Simulation summary

compound	space group	functional	result
Ba2ScZn3Sn4	P-4m2	r2SCAN meta-GGA	position of the reflectivity dip 460 nm; reflectance at the dip 48 %
PaRuZn2	P21/m	r2SCAN meta-GGA	Fermi-level DOS including spin-orbit effects 0.43 per eV per atom